First-principles data

Cd2P4SiSn in I-4 was studied in r²SCAN+SOC, where its valence split off energy equals 0.077 eV, its valence spin splitting equals 0.00 meV and its conduction spin splitting equals 0.00 meV. Within r²SCAN, Ag5F5S in C2/m is found to have a reflectance (450 nm) of 11 %, a reflectance (550 nm) of 35 %, a reflectance (633 nm) of 34 % and a reflectance (650 nm) of 31 %. C36H30N4 in P-1 was studied in r²SCAN+rVV10 shifted to the HSE06 gap, where its refractive index at long wavelengths equals 2.20, its electronic permittivity equals 4.83, its birefringence at long wavelengths equals 0.768, its birefringence at 589 nm equals 1.251 and its onset of direct absorption at 1 per μm equals 1.06 eV. CsF4LiRb2 in Imm2 was studied in r²SCAN, where its mean electron effective mass equals 0.51 electron masses. C2H8ClN5O in P-1 (-4.5% strain along [001], no Poisson relaxation) was studied in HSE06+D3(BJ), where its theoretical smallest direct gap equals 5.952 eV. BeCl4KTl in P21/m was studied in r²SCAN+rVV10, where its theoretical band gap equals 5.21 eV. RbCsZn2AsP in C2/m was studied in GGA-PBEsol (remark: doubtful), where its mean electron effective mass equals 0.09 electron masses. the monoclinic As2Se3(010)/cubic PbSe(110) heterointerface was studied in r²SCAN+rVV10 with HSE06 band edges, where its valence offset (film less substrate) equals -1.17 eV. Within r²SCAN, the (010) surface of Sr2InNbO6 in P21/c (5.8 Å film) is found to have a surface electron affinity of 1.72 eV. BCa2Ir in R3m was studied in GGA-PBEsol, where its lowest optical phonon at the zone centre (negative if imaginary) equals 102.0 cm⁻¹, its resistivity from phonons at 300 K (in the basal plane) equals 14.85 μΩ cm, its resistivity from phonons at 300 K (along c) equals 43.61 μΩ cm, its electron-phonon coupling constant λ equals 0.318 and its electrons' mean free path at 300 K equals 10.80 nm. Within rVV10, FGeI3 in Pnma (P = 4.5 GPa) is found to have a volume of 29.5 Å³ per atom. dimagnesium diborate in P-1 was studied in r²SCAN, where its highest phonon frequency equals 1579 cm-1, its highest longitudinal phonon frequency at gamma equals 1571 cm-1, its mean phonon frequency equals 570 cm-1, its Debye temperature of the mean phonon frequency equals 1093 K, its widest phonon gap equals 171 cm-1 and its zero point energy equals 105.9 meV/atom.